| formula | symmetry | method | remark | result | observed |
|---|---|---|---|---|---|
| Se2Te | C2 | HSE06+D3 | - | ρ 5.155 g/cc; average nearest-neighbour interatomic distance 2.439 Å; a-axis length 8.063 Å; unit cell dimension b 4.391 Å; c 5.198 Å; interaxial angle β in the conventional cell 91.45 degrees | - |
| MoGe3P5 | #129 | r2SCAN+rVV10 | - | ρ 5.28 g/cc; formation energy ΔE_cp relative to the most competing phases 321 meV/atom; crystal binding energy relative to isolated atoms 3.90 eV atom⁻¹; Fermi-level density of states 0.32 per eV per atom | - |
| Re3Se4F | #12 | r2SCAN+rVV10 | - | ρ 8.10 g/cc; formation energy ΔE_cp relative to the most competing phases -88 meV/atom; crystal binding energy relative to isolated atoms 5.25 eV atom⁻¹ | - |
| CeCrN2 | P21/c | r2SCAN meta-GGA | - | ρ 7.40 g/cc; formation energy ΔE_cp relative to the most competing phases 55 meV/atom; crystal binding energy relative to isolated atoms 5.53 eV atom⁻¹ | - |
| Y3In2N5 | Immm | r2SCAN meta-GGA | - | ρ 6.758 g/cc; average nearest-neighbour interatomic distance 2.388 Å; a-axis length 3.406 Å; unit cell dimension b 4.837 Å; c 16.89 Å; average distance from the Y site to its 6 nearest neighbors 2.407 Å | - |
| LaBiGa2O6 | #36 | r2SCAN meta-GGA | - | ρ 8.17 g/cc; formation energy ΔE_cp relative to the most competing phases 49 meV/atom; crystal binding energy relative to isolated atoms 5.18 eV atom⁻¹ | - |
| GdNiZn | #189 | r2SCAN meta-GGA | - | ρ 8.71 g/cc; formation energy ΔE_cp relative to the most competing phases 6 meV/atom; crystal binding energy relative to isolated atoms 3.76 eV atom⁻¹; Fermi-level density of states 0.69 per eV per atom | - |
| Li2TlBi | Fm-3m | r2SCAN meta-GGA | - | ρ 7.76 g/cc; formation energy ΔE_cp relative to the most competing phases 11 meV/atom; crystal binding energy relative to isolated atoms 2.30 eV atom⁻¹; Fermi-level density of states 0.00 per eV per atom | - |
| non-crystalline Sb-Te-As-S (30 at.% Te, 10 at.% As and 7 at.% S, balance Sb) | - | r2SCAN+rVV10 | a learned potential made the glass | mass density 5.744 g/cc; Young's modulus 23.955 GPa; average atomic coordination 2.800; average bond length 2.819 Å; formation energy 0.038 eV atom⁻¹ | - |
| NiGaAlO4 | #74 | r2SCAN meta-GGA | - | ρ 5.40 g/cc; formation energy ΔE_cp relative to the most competing phases -11 meV/atom; crystal binding energy relative to isolated atoms 5.49 eV atom⁻¹ | - |
| Al6PAs2Sb3 | Cm | r2SCAN meta-GGA | - | ρ 3.828 g/cc; average nearest-neighbour interatomic distance 2.490 Å; a-axis length 21.66 Å; unit cell dimension b 4.167 Å; c 7.219 Å; interaxial angle β in the conventional cell 109.4 degrees | - |
| Ta2Bi2O | #129 | r2SCAN+rVV10 | - | ρ 12.77 g/cc; formation energy ΔE_cp relative to the most competing phases 438 meV/atom; crystal binding energy relative to isolated atoms 5.38 eV atom⁻¹; Fermi-level density of states 0.59 per eV per atom | - |
| Ti3MoN | #221 | r2SCAN meta-GGA | - | ρ 6.03 g/cc; formation energy ΔE_cp relative to the most competing phases 131 meV/atom; crystal binding energy relative to isolated atoms 5.69 eV atom⁻¹; Fermi-level density of states 0.48 per eV per atom | - |
| Ba6Zn7F26 | #12 | r2SCAN meta-GGA | - | ρ 5.36 g/cc | - |
| HfZrC | C2/m | r2SCAN meta-GGA | - | ρ 9.27 g/cc; formation energy ΔE_cp relative to the most competing phases 41 meV/atom; crystal binding energy relative to isolated atoms 7.28 eV atom⁻¹; Fermi-level density of states 0.58 per eV per atom | - |
| CuO | #9 | r2SCAN+U | - | ρ 6.58 g/cc; formation energy ΔE_cp relative to the most competing phases 89 meV/atom | CuO (tenorite, C2/c): density 6.4 g/cm³ |
| LiScZr2N4 | #166 | r2SCAN meta-GGA | - | ρ 5.13 g/cc; formation energy ΔE_cp relative to the most competing phases 33 meV/atom; crystal binding energy relative to isolated atoms 6.31 eV atom⁻¹ | - |
| Pb2HfSnO6 | #123 | r2SCAN meta-GGA | - | ρ 9.736 g/cc; average nearest-neighbour interatomic distance 2.211 Å; a-axis length 4.109 Å; c 8.157 Å; average distance from the Sn site to its 6 nearest neighbors 2.045 Å | - |
| NdSe2 | P21/c | r2SCAN+rVV10 | - | ρ 6.76 g/cc; formation energy ΔE_cp relative to the most competing phases -3 meV/atom | - |
| Ir3Au | #139 | r2SCAN meta-GGA | - | ρ 21.43 g/cc; average nearest-neighbour interatomic distance 2.766 Å; a-axis length 3.916 Å; c 7.815 Å; average distance from the Au site to its 12 nearest neighbors 2.767 Å | - |
| Mg2ZrCu | #129 | r2SCAN meta-GGA | - | ρ 4.31 g/cc; formation energy ΔE_cp relative to the most competing phases 18 meV/atom; crystal binding energy relative to isolated atoms 3.33 eV atom⁻¹; Fermi-level density of states 0.37 per eV per atom | - |
| CoCuAl3 | P-3m1 | r2SCAN meta-GGA | - | ρ 4.87 g/cc; formation energy ΔE_cp relative to the most competing phases 6 meV/atom; crystal binding energy relative to isolated atoms 4.25 eV atom⁻¹; Fermi-level density of states 0.23 per eV per atom | - |
| Na2CdSnS4 | I-4 | r2SCAN+rVV10 | - | ρ 3.26 g/cc; formation energy ΔE_cp relative to the most competing phases 51 meV/atom; crystal binding energy relative to isolated atoms 3.35 eV atom⁻¹ | - |
| a-W-Hf-Ni-Si (11 at.% Hf, 8 at.% Ni and 6 at.% Si, balance W) | - | r2SCAN meta-GGA | a learned potential made the glass | mass density 16.699 g/cc; average atomic coordination 12.59; average bond length 2.870 Å; formation energy 0.241 eV atom⁻¹ | - |
| CsLiBe2I4Cl2 | #1 | r2SCAN+rVV10 | - | ρ 3.81 g/cc; crystal binding energy relative to isolated atoms 3.18 eV atom⁻¹ | - |
| MnCd | #221 | r2SCAN meta-GGA | - | ρ 7.65 g/cc; formation energy ΔE_cp relative to the most competing phases 72 meV/atom; crystal binding energy relative to isolated atoms 2.08 eV atom⁻¹; Fermi-level density of states 0.43 per eV per atom | - |
| CaPbTe2 | #166 | r2SCAN+rVV10 | - | ρ 6.25 g/cc; formation energy ΔE_cp relative to the most competing phases 25 meV/atom; crystal binding energy relative to isolated atoms 3.76 eV atom⁻¹ | - |
| Y5AsS4 | #87 | r2SCAN meta-GGA | - | ρ 4.92 g/cc; formation energy ΔE_cp relative to the most competing phases 0 meV/atom; crystal binding energy relative to isolated atoms 5.71 eV atom⁻¹; Fermi-level density of states 0.42 per eV per atom | - |
| MgCd | P4/mmm | r2SCAN meta-GGA | - | ρ 5.409 g/cc; average nearest-neighbour interatomic distance 3.032 Å; a-axis length 3.273 Å; c 3.918 Å; average distance from the Mg site to its 12 nearest neighbors 3.112 Å | - |
| ScAlP | P4/nmm | r2SCAN+rVV10 | - | ρ 3.32 g/cc; formation energy ΔE_cp relative to the most competing phases 227 meV/atom; crystal binding energy relative to isolated atoms 4.75 eV atom⁻¹; Fermi-level density of states 0.32 per eV per atom | - |
| LiScS2 | #166 | r2SCAN meta-GGA | - | ρ 2.69 g/cc; formation energy ΔE_cp relative to the most competing phases -84 meV/atom; crystal binding energy relative to isolated atoms 4.90 eV atom⁻¹ | - |
| non-crystalline Si25.9La8.6Al4.7O38.9N21.9 | - | a learned potential | - | mass density 3.716 g/cc; atomic density 75.063 atoms/nm³; average cation coordination number 4.729 | - |